DFT results

formula; symmetry; theory; sizes of the largest moments within atomic spheres (Pd) [μB]
silver palladium fluoride (AgPd3F9); C2/c, #15; HSE06 hybrid DFT; 0.63